Computed values

DFT (PBEsol) predicts that Mo3Si4 in I4/mmm has a unit cell volume of 189.8 Å³ and a number of formula units Z of 2.
PET-OMat-S (machine-learned potential) gives ScMg2 in I41/amd a conventional cell volume (24 atoms) of 550.0 Å³.
SevenNet-0 (machine-learned potential) gives CoFe2Ni in P-6m2 a unit-cell volume of 45.15 Å³ and a number of formula units Z of 1.
SevenNet-l3i5 (machine-learned potential) predicts that O6SnSr2Zr in P4/mbm has a unit cell volume of 281.7 Å³ and a number of atoms in the cell of 20.
r2SCAN meta-GGA predicts that Al5Cu6 in Cmmm has a cell volume (Z = 2) of 295.0 Å³.
r2SCAN+rVV10 gives Ti5SiSb2 in I4/mcm a volume of the conventional unit cell of 547.8 Å³ and a number of formula units Z of 4.
r2SCAN meta-GGA gives C4Hf5O in C2/m a unit-cell volume (20 atoms) of 247.6 Å³.
PET-OMat-S (machine-learned potential) predicts that RuSiTa in Pnma has a unit cell volume of 178.5 Å³ and a number of atoms in the cell of 12.
r2SCAN meta-GGA predicts that cubic gallium arsenide has a volume of the conventional unit cell (8 atoms) of 181.9 Å³.
MACE-MPA-0 (machine-learned potential) predicts that titanium orthosilicate in P-6m2 has a unit-cell volume (Z = 2) of 250.3 Å³.
DFT (PBE) gives CNNbW in R3m a unit-cell volume (hexagonal axes, 12 atoms) of 131.0 Å³.
DFT (PBEsol) predicts that Al2Ni2Si in P3m1 has a volume of the unit cell (5 atoms) of 64.45 Å³.
optB86b-vdW predicts that AsKZn in P6_3/mmc has a volume of the unit cell of 156.2 Å³ and a number of atoms in the cell of 6.
r2SCAN+rVV10 predicts that AtLuO in P4/nmm has a cell volume V (Z = 2) of 142.4 Å³.
DFT (PBEsol) gives Mo2NbW2 in Fmmm a cell volume of 317.4 Å³, a number of formula units Z of 4 and a volume per atom of 15.87 Å³.
SCAN+rVV10 predicts that Ga3SiCN3 in Pm has a unit-cell volume of 87.85 Å³ and a number of atoms in the cell of 8.
r2SCAN meta-GGA predicts that Na2VMnH6 in Fm-3m has a volume of the conventional unit cell of 412.4 Å³ and a number of atoms in the cell of 40.
r2SCAN meta-GGA gives KSSe3SiY in P2_1 a unit cell volume (14 atoms) of 381.9 Å³.
r2SCAN meta-GGA gives Al2SiTe in I-42d a unit cell volume (16 atoms) of 422.1 Å³ and a volume per atom of 26.38 Å³.
r2SCAN+rVV10 gives As4Mg5Zn in P3m1 a volume of the conventional unit cell (10 atoms) of 204.0 Å³.
r2SCAN meta-GGA gives CuGaS4Zn2 in I-42m a volume of the unit cell of 305.1 Å³ and a number of formula units Z of 2.
MACE-MPA-0 (machine-learned potential) predicts that O8ScTa2Y in P1 has a volume of the conventional unit cell (Z = 1) of 141.6 Å³.
r2SCAN meta-GGA gives Ca5CdO6 in C2/m a cell volume of 326.2 Å³, a number of atoms in the cell of 24 and a volume per atom of 13.59 Å³.
DFT (PBEsol) predicts that LuMg6Y in P4/mmm has a volume of the conventional unit cell (Z = 1) of 194.3 Å³.
r2SCAN+rVV10 gives 2H-WSe2 in P63/mmc a unit cell volume of 124.0 Å³, a number of formula units Z of 2 and a volume per atom of 20.67 Å³.
DFT (PBEsol) predicts that scandium disilicide in I4/mmm has a conventional cell volume (Z = 2) of 98.12 Å³ and a volume per atom of 16.35 Å³.
r2SCAN meta-GGA predicts that Ge2Pd5Sr in Immm has a cell volume V (16 atoms) of 286.7 Å³ and a volume per atom of 17.92 Å³.
GFN1-xTB (tight binding) gives germanium-II a volume of the conventional unit cell (4 atoms) of 76.85 Å³.
PET-OMat-S (machine-learned potential) predicts that AlNb2PtW4 in Pm has a unit cell volume of 131.2 Å³ and a number of formula units Z of 1.
rev-vdW-DF2 gives γ-ZrH in P42/mmc a conventional cell volume of 52.23 Å³ and a number of atoms in the cell of 4.
CHGNet 0.3.0 (machine-learned potential) gives NiAs-type chromium antimonide a unit cell volume (4 atoms) of 80.03 Å³.
r2SCAN meta-GGA predicts that AgAuGa2Se4 in Fmm2 has a unit-cell volume of 789.6 Å³ and a number of atoms in the cell of 32.